With DFT (r2SCAN), we obtain for NaSnSb [P6$_3$mc] a volume of the unit cell (6 atoms) of 191.0 Å³ and a volume per atom of 31.83 Å³. Calculations on orthorhombic NaOH with AM05 yield a volume of the unit cell of 130.5 Å³ and a number of formula units Z of 4.